{"compound": "BaLa₂Se₄", "space_group": "Pnma", "method": "r2SCAN+rVV10", "S_vib at 50 K [J/(mol K)]": 44.1, "S_vib at 100 K [J/(mol K)]": 121.8, "S_vib at 200 K [J/(mol K)]": 228.2, "S_vib at 298 K [J/(mol K)]": 295.4, "S_vib at 600 K [J/(mol K)]": 415.8, "S_vib at 1000 K [J/(mol K)]": 504.0}